DFT results

[r2SCAN+rVV10] zirconium tritelluride (ZrTe3) (P2₁/m, no. 11): constant-volume heat capacity (Cv, 50 K) = 46.4 J/(mol K), constant-volume heat capacity (Cv, 100 K) = 78.0 J/(mol K), constant-volume heat capacity (Cv, 200 K) = 93.2 J/(mol K), constant-volume heat capacity (Cv, 298 K) = 96.8 J/(mol K), constant-volume heat capacity (Cv, 600 K) = 99.2 J/(mol K), constant-volume heat capacity (Cv, 1000 K) = 99.6 J/(mol K)
[PBEsol+DMFT] Al₃Co₄Ni₂ (P3̄m1, no. 164), using the Ti₂Co₄Al₃ cell parameters: electronic specific-heat coefficient γ = 96.75 mJ/(mol K²)